DFT results

| formula | symmetry | case | method | remark | result | lab value |
|---|---|---|---|---|---|---|
| Co2TeO6 | P42/mnm | at 300 K | r2SCAN+U | - | cubic forces at classical thermal displacements percent of harmonic 12; four phonon percent of heat carrying phonons scattering 8; tunnelling percent of conductivity 1 | - |
| intermetallic Co₃Ni | P6₃/mmc | - | r2SCAN meta-GGA | - | rms displacement along one axis at 0 K (Co) 0.038 Å; rms displacement along one axis at 0 K (Ni) 0.038 Å | - |
| BaNiRhCu | R3m | - | r2SCAN meta-GGA | - | volume 20.9 Å³/atom | - |
| layered perovskite MgRb₂F₄ | - | - | r2SCAN+D3(BJ) | - | formation energy -3.41 eV/atom | - |
| intermetallic Hf₃Pd₄ | R-3 | - | r2SCAN meta-GGA | - | resistivity times mean free path along worst axis 23.7 ×10⁻¹⁶ Ω m² | - |
| I4/mmm ZrH₂(101) on Cmc2₁ Y₃GaO₆(110) | - | - | r2SCAN+rVV10 | - | shortest distance across 2.22 Å; interface dipole 1.49 eV | - |
| C₇H₁₄NNaO₉P₂ | P-1 | - | r2SCAN+rVV10 | - | mean Bader charge (Na) 0.89 e; mean Bader charge (C) 0.06 e; mean Bader charge (P) 3.62 e; mean Bader charge (O) -1.43 e; mean Bader charge (N) -1.40 e; mean Bader charge (H) 0.41 e | - |
| Au3POSe3 | Cm | - | r2SCAN meta-GGA | - | density 7.356 g/cm³; mean distance to the nearest neighbour 2.166 Å; lattice constant a 9.519 Å; lattice constant b 7.638 Å; lattice constant c 6.691 Å; β of the conventional cell 125.7 ° | - |
| cobalt technetium oxide CoTcO₅ | C2/c | - | r2SCAN+U | - | net magnetic moment 0.00 μB/atom | - |
| strontium palladium zinc germanide Sr₂Pd₄Zn₃Ge | P-4m2 | - | r2SCAN meta-GGA | - | electrons per atom (filled shells, Ge 4p) 3.3; band centre from the Fermi level (filled shells, Ge 4p) -2.97 eV | - |
| melt-quenched amorphous Zn₀.₅₄Ga₀.₄₆O₁.₂₃ | - | - | r2SCAN meta-GGA | a learned potential made the glass | static dielectric constant 11.451 | - |
| intermetallic SrCu₁₁ | I4₁/amd | - | r2SCAN meta-GGA | - | interband ε2 (0.5 eV) 153; interband ε2 (0.75 eV) 59; interband ε2 (1 eV) 34; interband ε2 (1.25 eV) 21; interband ε2 (1.5 eV) 12; interband ε2 (2 eV) 9.7 | - |
| claudetite (As₂O₃) | P2₁/c | based on the r²SCAN-rVV10 crystal structure | DD-r2SCANH with spin-orbit coupling | - | calculated band gap 6.09 eV | band gap = 4.0 eV (monoclinic) |
| Sn₄Ag₃SiP₆ | I-42m | temperature: 900, bands: hse06, carriers: electrons, doping: 19 | perturbation theory (r2SCAN) | - | electronic permittivity, as AMSET was given it 16.5 | - |
| intermetallic Nb₆FeBi₂ | P-62m | -3% (11-20) biaxial strain | HSEsol+SOC | - | density of states within about 0.2 eV of the Fermi level 0.554 states/eV per atom | - |
| intermetallic Hf₃NbPd₂ | P4/mmm | - | r2SCAN meta-GGA | - | quadrupole coupling size (Pd) 101 MHz; highest NQR line (Pd) 30.3 MHz | - |